Crystal  Space group  Functional  Result
Pb$_{10}$S$_{9}$Se  C2/m  PET-OMAD-S (machine-learned potential)  volume of the conventional unit cell 1040 Å³; number of atoms in the cell 40
HgCd$_{2}$S$_{2}$Se  P3m1  Stillinger-Weber (force field)  unit-cell volume (Z = 1) 155.3 Å³; volume per atom 25.89 Å³
Cs$_{4}$GaPCl$_{12}$  R-3m  DFT (PBEsol)  volume of the conventional unit cell (hexagonal axes, Z = 3) 1601 Å³
SrCa2Te3  P-3m1  r²SCAN+rVV10  unit cell volume (6 atoms) 201.7 Å³; volume per atom 33.61 Å³
Cd₃Zn₂SeSTe₃  Cm  r²SCAN+rVV10  conventional cell volume 568.7 Å³; number of formula units Z 2
Rh$_{3}$PtIn$_{2}$Sb$_{2}$  P2/m  r2SCAN meta-GGA  cell volume V (8 atoms) 155.0 Å³
K$_{3}$Y$_{3}$ZrSe$_{8}$  R-3m  r²SCAN+rVV10  cell volume V (hexagonal axes) 1334 Å³; number of atoms in the cell 45; volume per atom 29.64 Å³
Ta$_{2}$MoCu$_{6}$Al$_{3}$  Cmmm  r2SCAN meta-GGA  volume of the unit cell 324.3 Å³; number of atoms in the cell 24
Ag$_{7}$AuCuSn$_{2}$  Cm  r2SCAN meta-GGA  unit-cell volume 392.3 Å³; number of atoms in the cell 22
Co$_{4}$PtGe  P-6m2  MACE-MPA-0 (machine-learned potential)  unit-cell volume 74.72 Å³; number of atoms in the cell 6
spinel ZnGa$_{2}$O$_{4}$  Fd-3m  r2SCAN meta-GGA  cell volume V (Z = 8) 577.4 Å³; volume per atom 10.31 Å³
TiNbTa$_{4}$  F-43m  r2SCAN meta-GGA  volume of the unit cell (Z = 4) 449.6 Å³
FeGe2  P42/mnm  HSE06 hybrid DFT  cell volume (6 atoms) 96.75 Å³
BaPdTlPb  Cmc2$_{1}$  r2SCAN meta-GGA  volume of the unit cell 459.5 Å³; number of formula units Z 4
PbSnTe$_{2}$  R-3m  CHGNet 0.3.0 (machine-learned potential)  conventional cell volume (hexagonal axes, 12 atoms) 409.5 Å³
HfGa$_{7}$Sb$_{8}$  F-43m  r²SCAN+rVV10  volume of the unit cell 1885 Å³; number of atoms in the cell 64